DFT results

[PBEsol] Ta4WMoCu2 (Amm2): volume of the unit cell = 250.0 Å³, number of atoms in the cell = 16
[LDA] BiSe3 (No. 123): volume of the conventional unit cell (Z = 1) = 98.35 Å³
[HSE06] CaNb3O6 (No. 71): unit cell volume = 483.2 Å³, number of formula units Z = 4
[AM05] AlB3P4 (P-43m): cell volume = 111.3 Å³, number of atoms in the cell = 8, volume per atom = 13.91 Å³
[MS-B86bl] Sc4RhAg3 (No. 123): unit cell volume (8 atoms) = 154.0 Å³
[r²SCAN+D4] YBi2O3Cl3 (Pmmn): unit cell volume = 331.0 Å³, number of formula units Z = 2, volume per atom = 18.39 Å³
[PET-MAD-S 1.6 (machine-learned potential)] AgHF2 (R-3m): conventional cell volume (hexagonal axes, 12 atoms) = 166.2 Å³
[r²SCAN] HfNb3Mo2Ge4 (No. 38): volume of the unit cell (Z = 2) = 329.7 Å³
[r²SCAN] Zn2GeTe4 (No. 121): volume of the unit cell = 434.0 Å³, number of atoms in the cell = 14
[PBEsol] Ga2Al2P3Bi (P3m1): cell volume V = 181.5 Å³, number of formula units Z = 1
[r²SCAN+U] Ni4O5 (No. 12): cell volume V (36 atoms) = 352.8 Å³, volume per atom = 9.800 Å³
[EAM (force field)] MoWFe4Pt6 (No. 139): volume of the conventional unit cell (24 atoms) = 334.5 Å³
[r²SCAN] TaFe2 (No. 227): unit cell volume (Z = 8) = 322.1 Å³, volume per atom = 13.42 Å³
[r²SCAN] Ni4IrCu2 (No. 12): unit-cell volume = 158.5 Å³, number of atoms in the cell = 14
[r²SCAN] Cs18Ti4O17 (No. 2): volume of the unit cell (Z = 1) = 1011 Å³, volume per atom = 25.93 Å³
[r²SCAN] Ca2Ni2Rh (No. 71): cell volume = 183.3 Å³, number of formula units Z = 2, volume per atom = 18.33 Å³
[PET-OMat-S (machine-learned potential)] SbFeNi2O6 (No. 146): volume of the unit cell (hexagonal axes) = 327.1 Å³, number of formula units Z = 3, volume per atom = 10.90 Å³
[r²SCAN+rVV10] MgHgCl4 (No. 12): unit cell volume = 286.3 Å³, number of formula units Z = 2, volume per atom = 23.86 Å³
[r²SCAN] KNaAl2Si2 (P4mm): conventional cell volume = 139.7 Å³, number of atoms in the cell = 6, volume per atom = 23.29 Å³
[revTPSS] Cu2RuCl5 (No. 8): volume of the conventional unit cell (Z = 2) = 335.7 Å³
[BEEF-vdW] In2Al4P3Sb3 (No. 156): unit cell volume (Z = 1) = 328.9 Å³
[r²SCAN] Sc4AgCu (No. 123): unit-cell volume = 123.9 Å³, number of formula units Z = 1, volume per atom = 20.66 Å³
[SCAN] V (Im-3m): unit cell volume = 26.16 Å³, number of atoms in the cell = 2
[PET-OMat-S (machine-learned potential)] TiNbRu2 (No. 123): unit-cell volume = 61.26 Å³, number of atoms in the cell = 4
[PET-OMAD-S (machine-learned potential)] GaB3As3Bi (No. 156): volume of the unit cell (Z = 1) = 138.8 Å³
[PBEsol] zinc-blende CuCl (F-43m): unit cell volume (8 atoms) = 151.4 Å³
[PET-OMat-S (machine-learned potential)] ordered NbAs0.5P0.5 (No. 7): cell volume (8 atoms) = 136.2 Å³
[PET-MAD-S 1.6 (machine-learned potential)] AgRhAl4Cu4 (No. 83): unit-cell volume = 131.7 Å³, number of formula units Z = 1
[r²SCAN+D3(BJ)-ATM] NaLiH4O2BrI (Pm): unit cell volume (10 atoms) = 154.5 Å³
[r²SCAN+U] BaCoInO4 (No. 173): volume of the unit cell = 721.1 Å³, number of atoms in the cell = 42
[r²SCAN+D3(BJ)-ATM] ScIn2AlO6 (C2/m): unit-cell volume = 219.1 Å³, number of formula units Z = 2
[r²SCAN] cadmium metastannate (No. 12): unit cell volume = 267.4 Å³, number of formula units Z = 4